Cu(OH)Br in P21/c by HSE06+D3 → computed bandgap 2.87 eV
C13H17F2N5O2Pt in P-1 by SevenNet-0+D3(BJ) (machine-learned potential) (remark: doubtful: it relaxed to a cell whose proportions differ from the given one's by over 8%) → wavenumber of the lowest-lying optical phonon at the Brillouin zone centre (negative if imaginary) 26.51 1/cm
Hf5Ga3S in P63/mcm by r²SCAN → unscreened Drude plasma frequency ħω_p 2.59 eV, lowest bare plasma energy over all polarisations 2.49 eV, first (lowest) plasmon energy 18.14 eV, opaque-surface solar absorptance α_sol 48 %, daylight transmittance of a 10 nm film 24 %, width of the energy range where the principal components of Re ε differ in sign 0.00 eV
Ba5Hf4O13 in I4/mmm by r²SCAN → computed smallest direct gap 4.345 eV